Computed values

MnAs3 (No. 62)
functional: r2SCAN
volume: 20.6 Å³ per atom

Ta2La3N6(1 0 3) (No. 139), top layer La, then 2 N
functional: r2SCAN
surface energy: 1.49 J/m²

Ti (No. 191), Sc on a lattice site (ScTi) (14-fold site), 1 out of 36
functional: HSE03
density of states within about 0.4 eV of the Fermi level: 0.702 states/eV per atom

SmLiO2 (No. 14)
functional: r2SCAN
remark: without LO-TO splitting
top optical phonon: 603 cm⁻¹

Pt7Cu (Fm-3m), (110) surface, ending in half a plane of Pt over Pt3Cu
functional: r2SCAN
outer atoms move out from slab middle (Pt): -0.24 Å

Zn5CoY6 (No. 71)
functional: r2SCAN
magnetisation: 0.002 T
spin polarisation at Fermi level: 4 %

TiCr2Te4(1 0 0) (No. 12), top layer a half-occupied layer of Ti, then Te
functional: r2SCAN+rVV10
surface energy: 0.89 J/m²

HfO2(100) [P4_2/nmc] covered by CaCN2(01-12) [R-3m], coincidence cell 2
functional: r2SCAN+rVV10
work of separation: 2.03 J/m²
shortest distance across: 2.24 Å
interface dipole: -0.0750 eV

Pa2Rb3H2O5 (No. 139)
functional: r2SCAN
reflectance (450 nm): 11 %
reflectance (550 nm): 11 %
reflectance (633 nm): 10 %
reflectance (650 nm): 10 %

Fm-3m Au(111) on F-43m InAs(111)A
functional: r2SCAN+rVV10
shortest distance across: 2.44 Å
interface dipole: 0.35 eV

Ag2CdGeTeSe3 (Cm), electrons
functional: r2SCAN + spin-orbit coupling
remark: The undoped crystal's own electrons and holes change the coefficient by 10 μV/K or more up to 10¹⁸ per cm³ at 600 K and up to 10¹⁹ at 900 K, and the second set's often at heavier doping and lower temperature too. Those values hang on the gap, and on giving electrons and holes the same relaxation time. r2SCAN usually makes a gap too narrow. HSE06 gives these bands a gap of 0.65 eV
Seebeck coefficient at 900 K (doping 1e+18 per cm³): -89 μV/K
Seebeck coefficient at 900 K (doping 1e+19 per cm³): -121 μV/K
Seebeck coefficient at 900 K (doping 1e+20 per cm³): -100 μV/K

ZnCuP2O7 (No. 5)
functional: r2SCAN
remark: without LO-TO splitting
top optical phonon: 1136 cm⁻¹

NaOH(1 1 0) (No. 11), top layer H, then NaO, from the bulk band edges
functional: r2SCAN+rVV10
surface electron affinity: -0.15 eV

PbSe(100) [Fm-3m]/AcCl3(11-20) [P6_3/m] junction, coincidence cell 2
functional: r2SCAN+rVV10 with HSE06 band edges
valence offset (film less substrate): 4.06 eV
conduction offset (film less substrate): -1.91 eV

SrPb3S4 (R-3m), -0.5% uniaxial strain along [1-100]
functional: Hartree-Fock+SOC
volume: 29.5 Å³ per atom

non-crystalline 82.4ZnO–7In2O3–10.7SiO2 (mol%)
functional: r2SCAN+rVV10
remark: a learned potential made the glass
mean Born charge (In): 3.11 e
mean Born charge (O): -2.00 e
mean Born charge (Si): 3.17 e
mean Born charge (Zn): 2.09 e